[HSE06] beta-gallia (space group C2/m), Mg-S pair (Mg_{Ga}–S_{O}): total spin moment for q = +3 = 0 μ_B, total spin moment for q = +1 = 0 μ_B, total spin moment for q = -1 = 0 μ_B
[r2SCAN] Zr2NiCu (space group Pm): mean Zr Bader volume = 15.4 Å^3, mean Ni Bader volume = 18.9 Å^3, mean Cu Bader volume = 18.5 Å^3
[HSE06] Y5Ru4Ga (space group P4/mmm), (101) surface, 13.3 Å film: calculated electronic band gap = 0.00 eV
[r²SCAN with spin–orbit coupling] cubic germanium monoselenide, conduction-band electrons (remark: The undoped crystal's own electrons and holes change the coefficient by 10 μV/K or more up to 10¹⁹ per cm³ at 300 K, up to 10¹⁹ at 600 K and up to 10²⁰ at 900 K, and the second set's often at heavier doping and lower temperature too. Those values, of which some even have their sign reversed, hang on the gap, and on giving electrons and holes the same relaxation time. r2SCAN usually makes a gap too narrow. HSE06 gives these bands a gap of 0.14 eV): maximum PF/τ at 300 K with a Seebeck coefficient of at least 100 μV/K in magnitude = 15 ×10¹⁰ W/(m K² s)
[r²SCAN+rVV10] Pt0.267Ge0.733Te (space group R3m), chemically disordered alloy: enthalpy of formation = -0.05 eV atom⁻¹
[r2SCAN] LaYAlSi (space group Amm2): ωp = 2.83 eV, root mean square (RMS) electron velocity on the Fermi surface = 3.95 ×10⁵ m/s, product of resistivity and mean free path = 25.6 ×10⁻¹⁶ Ω m², minimum plasma frequency = 2.12 eV, largest intraband plasma frequency = 3.76 eV, figure of merit ρλ along the optimal transport axis = 16.2 ×10⁻¹⁶ Ω m²
[HSE06] CaLaIrCu (space group Amm2): incompressibility = 62 GPa
[SOGGA11] Li2NaAuO (space group P4/mmm): incompressibility = 50 GPa
[r²SCAN+rVV10] TlAuPuSe3 (space group Cmcm): mean Bader effective charge QB of Tl = 0.61 e, mean Bader effective charge QB of Au = -0.14 e, mean Bader effective charge QB of Pu = 1.78 e, mean Bader effective charge QB of Se = -0.75 e
[r²SCAN+rVV10] Li2CaGeBr6 (space group C2/c): hull distance = 28 meV/atom, cohesion energy = 3.37 eV atom⁻¹, ρ_calc = 3.52 g/cm³
[HSE06] NaBTiO4 (space group I-4), Cd incorporated on the B sublattice, on 1 of 5 sublattice sites: calculated largest energy gap near the Fermi level = 5.348 eV, calculated energy of the lowest unoccupied state relative to the highest occupied state = 0.000 eV, total spin moment ms of the cell = 1 μ_B, maximum local spin moment = 0.089 μ_B
[r2SCAN] ScPdAl3 (space group Pnma): interband imaginary permittivity ε″ at 0.5 eV = 84, interband imaginary permittivity ε″ at 0.75 eV = 47, interband imaginary permittivity ε″ at 1 eV = 32, interband imaginary permittivity ε″ at 1.25 eV = 24, interband imaginary permittivity ε″ at 1.5 eV = 25, interband imaginary permittivity ε″ at 2 eV = 19
[r²SCAN+rVV10] Cs2PtI2Br4 (space group I4/mmm): mean Cs Bader volume = 37.0 Å^3, mean Pt Bader volume = 16.9 Å^3, mean I Bader volume = 43.7 Å^3, mean Br Bader volume = 35.3 Å^3
[revTPSS] Ca2IrPd7Al2 (space group Pmmm): net magnetization = 0.00 μ_B/atom
[r²SCAN+U] Mg30ZnFeO32 (space group P4/mmm), T = 300 K: size of cubic forces relative to harmonic forces in per cent for classical thermal motion = 12, 100 × τ_4ph⁻¹/τ_total⁻¹ for heat-carrying modes = 4
[r²SCAN+rVV10] MoP(0001) [P-6m2] deposited on MoS2(0001) [P6_3/mmc] (remark: this method failed a lab check: work of separation): work of separation per unit area = 2.53 J m⁻²
[r2SCAN] Sr2HfTiO6 (space group Fm-3m): bandgap pressure coefficient αP = 16.6 meV/GPa, calculated volume deformation potential of the band gap aV = -3.01 eV, calculated derivative of the smallest direct gap with respect to ln V = -3.01 eV, hydrostatic bulk modulus = 182 GPa
[r2SCAN] Zn2GeSiN4(100) slab (space group P2_1), outermost layer ZnGeN, subsurface N: γ_surf = 3.04 J m⁻²
[r2SCAN] Y2Pd3Si2 (space group C2/m): optical reflectivity R at 450 nm = 46 %, optical reflectivity R at 550 nm = 48 %, optical reflectivity R at 633 nm = 50 %, optical reflectivity R at 650 nm = 51 %
[r²SCAN shifted to the HSE06 gap] TlInCr2O8 (space group C2/m): refractive index n (λ → ∞) = 2.07, electronic part of the relative permittivity (εel) = 4.29, n(589 nm) = 2.17, double refraction at long wavelengths = 0.088, Δn(589 nm) = 0.095, constringence = 14
[r²SCAN+rVV10] GePSe (space group Pnna): mean Bader effective charge QB of Ge = 0.83 e, mean Bader effective charge QB of P = -0.29 e, mean Bader effective charge QB of Se = -0.54 e
[r2SCAN] MnAl5 (space group I4/mcm): volume = 16.3 Å^3/atom
[PBEsol] MgW4AlC2 (space group P-6m2): enthalpy of formation = 0.05 eV atom⁻¹
[r²SCAN+rVV10] InSnBi2 (space group P4/mmm): unscreened Drude plasma energy = 8.58 eV, ħω of the lowest plasmon = 13.51 eV, quasi-static Q_LSPR (−ε1/ε2) at 633 nm = 1.1, total solar absorptance of an opaque surface = 17 %, fraction of daylight transmitted by a 10-nm-thick film = 12 %, hyperbolic window width = 0.00 eV
[r²SCAN+rVV10] C4H8F2O6Pb2S2 (space group C2/c): minimum hydrogen–carbon bond distance d_min = 1.09 angstrom, minimum oxygen–sulfur bond distance d_min = 1.47 angstrom, minimum lead–fluorine bond distance d_min = 2.47 angstrom
[r2SCAN] MnFeSi (space group P-62m): optical reflectivity R at 450 nm = 55 %, optical reflectivity R at 550 nm = 56 %, optical reflectivity R at 633 nm = 57 %, optical reflectivity R at 650 nm = 57 %
[r2SCAN] Li2U3O7(PO4)2 (space group I4_1/amd): electronic part of the relative permittivity (εel) = 3.14, ionic contribution to the dielectric constant = 4.93, refr. index = 1.77, Δn = 0.104, electronic zero-frequency reflectivity R(0) = 0.078, high-frequency polarizability α∞ = 32.0 Å³ per formula unit
[PET-MAD-S 1.6+D3(BJ) (machine-learned potential)] KGeSb (space group P3m1): incompressibility = 30 GPa
[HSE06] Ti5Se8 (space group C2/m): calculated electronic band gap = 0.37 eV
[HISS+SOC] LaY2Cd (space group Pmm2), using the LaY2In cell parameters: calculated electronic band gap = 0.00 eV
[r²SCAN+rVV10] C18H20B2F6MnN12Sb (space group P-1): fully spin-polarised energy range at the top of the valence band = 1.16 eV, absolute difference between majority- and minority-spin CBM energies = 1.45 eV
[PBEsol] Ca3Sc4O9 (space group R3): lowest ω_opt(Γ) (< 0 if imaginary) = 126.5 1/cm, direction-averaged optical dielectric constant = 4.324, static refractive index n(0) averaged over directions = 2.079, signed birefringence (nε − nω) = 0.037